DFT results

Task: estimate the r²SCAN+rVV10 result for CH4O2N2 (P212121).
Answer: mean Bader charge (C) 2.17 e, mean Bader charge (H) 0.52 e, mean Bader charge (O) -1.29 e and mean Bader charge (N) -0.84 e

Q: What does r2SCAN meta-GGA give for TaSb3O8 (Pc)?
A: The mean Bader charge (Ta) is 3.07 e, the mean Bader charge (Sb) is 2.41 e and the mean Bader charge (O) is -1.29 e.

Q: What does r2SCAN meta-GGA give for Li3Ge3P7 (P21/m)?
A: The mean Bader charge (Li) is 0.88 e, the mean Bader charge (Ge) is 0.74 e and the mean Bader charge (P) is -0.70 e.

Task: estimate the r²SCAN+rVV10 result for La2ZnSb4 (P-4m2).
Answer: mean Bader charge (La) 1.52 e, mean Bader charge (Zn) 0.07 e and mean Bader charge (Sb) -0.78 e

Task: estimate the r2SCAN meta-GGA result for LaNi2GeP (I4mm).
Answer: mean Bader charge (La) 1.53 e, mean Bader charge (Ni) -0.15 e, mean Bader charge (Ge) -0.37 e and mean Bader charge (P) -0.87 e

Task: estimate the r2SCAN meta-GGA result for Cu5AuZn4 (P4/mmm).
Answer: mean Bader charge (Cu) -0.06 e, mean Bader charge (Au) -0.44 e and mean Bader charge (Zn) 0.19 e

Task: estimate the r2SCAN meta-GGA result for Y2Ni6SiB (R-3m).
Answer: mean Bader charge (Y) 1.70 e, mean Bader charge (Ni) -0.48 e, mean Bader charge (Si) -0.13 e and mean Bader charge (B) -0.38 e

Task: estimate the r2SCAN meta-GGA result for SrIrO3 (R-3c).
Answer: mean Bader charge (Sr) 1.63 e, mean Bader charge (Ir) 1.74 e and mean Bader charge (O) -1.12 e

Q: What does r2SCAN meta-GGA give for Nb6Cu7 (R-3m)?
A: The mean Bader charge (Nb) is 0.62 e and the mean Bader charge (Cu) is -0.53 e.

Q: What does r2SCAN meta-GGA give for Ag2AuZn2 (C2/m)?
A: The mean Bader charge (Ag) is -0.04 e, the mean Bader charge (Au) is -0.62 e and the mean Bader charge (Zn) is 0.35 e.

Q: What does r2SCAN meta-GGA give for CaPd9Sn2 (P4/mmm)?
A: The mean Bader charge (Ca) is 1.33 e, the mean Bader charge (Pd) is -0.35 e and the mean Bader charge (Sn) is 0.89 e.

Task: estimate the r2SCAN meta-GGA result for DyMn6Sn6 (P6/mmm).
Answer: mean Bader charge (Dy) 1.47 e, mean Bader charge (Mn) 0.27 e and mean Bader charge (Sn) -0.51 e

Task: estimate the r2SCAN meta-GGA result for YAgSi (P21/m).
Answer: mean Bader charge (Y) 1.67 e, mean Bader charge (Ag) -0.53 e and mean Bader charge (Si) -1.14 e

Task: estimate the r²SCAN+rVV10 result for Ag2HgSiSe3S (Cm).
Answer: mean Bader charge (Ag) 0.36 e, mean Bader charge (Hg) 0.47 e, mean Bader charge (Si) 2.31 e, mean Bader charge (Se) -0.80 e and mean Bader charge (S) -1.09 e

Q: What does r2SCAN meta-GGA give for CaZnOSe (P63mc)?
A: The mean Bader charge (Ca) is 1.57 e, the mean Bader charge (Zn) is 0.92 e, the mean Bader charge (O) is -1.42 e and the mean Bader charge (Se) is -1.07 e.

Q: What does r²SCAN+rVV10 give for HgGa2SnCl8 (R-3m)?
A: The mean Bader charge (Hg) is 0.05 e, the mean Bader charge (Ga) is 1.65 e, the mean Bader charge (Sn) is 1.39 e and the mean Bader charge (Cl) is -0.59 e.

Q: What does r2SCAN meta-GGA give for HgAsP (P1)?
A: The mean Bader charge (Hg) is 0.10 e, the mean Bader charge (As) is 0.07 e and the mean Bader charge (P) is -0.17 e.

Q: What does r2SCAN meta-GGA give for La2Au4Zn3Ga (P-4m2)?
A: The mean Bader charge (La) is 1.67 e, the mean Bader charge (Au) is -1.09 e, the mean Bader charge (Zn) is 0.26 e and the mean Bader charge (Ga) is 0.24 e.

Task: estimate the r²SCAN+U result for LiMn2O4 (C2/m).
Answer: mean Bader charge (Li) 0.90 e, mean Bader charge (Mn) 1.91 e and mean Bader charge (O) -1.18 e

Q: What does r2SCAN meta-GGA give for MnCo5Zn2 (I4/mmm)?
A: The mean Bader charge (Mn) is 0.49 e, the mean Bader charge (Co) is -0.13 e and the mean Bader charge (Zn) is 0.07 e.

Task: estimate the r2SCAN meta-GGA result for rock salt ErP.
Answer: mean Bader charge (Er) 1.79 e and mean Bader charge (P) -1.79 e

Q: What does r²SCAN+rVV10 give for C4H5N3O4S (P21/c)?
A: The mean Bader charge (C) is 1.26 e, the mean Bader charge (H) is 0.50 e, the mean Bader charge (O) is -1.24 e, the mean Bader charge (N) is -0.99 e and the mean Bader charge (S) is 0.41 e.

Q: What does r²SCAN+rVV10 give for C9H4MnN2O4 (P21/c)?
A: The mean Bader charge (Mn) is 1.56 e, the mean Bader charge (C) is 0.59 e, the mean Bader charge (O) is -1.29 e, the mean Bader charge (N) is -1.35 e and the mean Bader charge (H) is 0.24 e.

Task: estimate the r²SCAN+rVV10 result for Cs4Os2OCl10 (Pbca).
Answer: mean Bader charge (Cs) 0.87 e, mean Bader charge (Os) 1.62 e, mean Bader charge (O) -0.82 e and mean Bader charge (Cl) -0.59 e